DFT results

orthorhombic Cd$_{3}$MnSe$_{4}$ [Pmn2$_{1}$, orthorhombic]; r²SCAN; net moment per formula unit 0.00 μB
rhombohedral Sc$_{2}$NCl [R-3m, rhombohedral]; r²SCAN; net moment per formula unit 0.00 μB
monoclinic TlAgPuCl$_{5}$ [C2/c, monoclinic]; r2SCAN+rVV10; net moment per formula unit 5.00 μB
CsAg2H3 [P6/mmm]; r²SCAN; net moment per formula unit 0.00 μB
monoclinic MoPt$_{2}$Se$_{6}$ [C2/m, monoclinic]; PBEsol+SOC (remark: another spin order may be lower); net moment per formula unit 1.79 μB
trigonal Co$_{7}$Ni$_{2}$ [P-31m, trigonal]; HISS; net moment per formula unit 14.64 μB
tetragonal BaPr$_{2}$PdO$_{5}$ [P4/mbm, tetragonal]; GGA-PBE (remark: 4f moments left out); net moment per formula unit 0.00 μB
orthorhombic lanthanum chromite; r²SCAN (remark: not the ground state); net moment per formula unit 3.0 μB
Na2CrPa2Se6 [P-1]; r2SCAN+rVV10; net moment per formula unit 0.00 μB
orthorhombic Rb$_{4}$CdSbCl$_{3}$ [Pmn2$_{1}$, orthorhombic]; HSE; net moment per formula unit 0.00 μB
monoclinic Cd$_{3}$SbI$_{3}$ [Pm, monoclinic]; r2SCAN+rVV10; net moment per formula unit 0.00 μB
CoNi [P4/nmm]; WC; net moment per formula unit 2.24 μB